Simulation summary

According to HSE06, TlMnPuBr6 (P-31c) has a sizes of the largest moments within atomic spheres (Pu) of 4.79 μB and a sizes of the largest moments within atomic spheres (Mn) of 4.56 μB.
According to r2SCAN+rVV10, C₄H₇LiO₆ (P2₁/c, no. 14) has an energy above hull of 116 meV/atom, a cohesive energy of 4.63 eV/atom and a density of 1.69 g/cm³.
At the r2SCAN level, Ca₆Mg₅Ag (Cmmm, no. 65) shows an elastic constant (C44) of 25.1 GPa, an elastic constant (C55) of 25.3 GPa and an elastic constant (C66) of 5.7 GPa.
At the r2SCAN+rVV10 level, Cmcm ScSi(010) on Pmn21 Cu3AsS4(010) shows a shortest distance across of 2.16 Å and an interface dipole of -2.41 eV.
At the r2SCAN+U level, Cr2TiO4 (I41/amd) shows a hole mass (in the ab plane) of 9.8 m_e and a hole mass (along c) of 1.9 m_e.
According to PBEsol, RuPdSi4 (R-3m) has a volume of 15 Å³ per atom.
According to PBEsol, Ba₂SiO₄ (P2₁/m, no. 11) has a mean electron effective mass of 0.44 electron masses.
According to r2SCAN, a neutral Ti vacancy (VTi) in HfTiN₂ (I4₁/amd, no. 141) (Ti-rich limit) has a formation energy of 2.0 eV.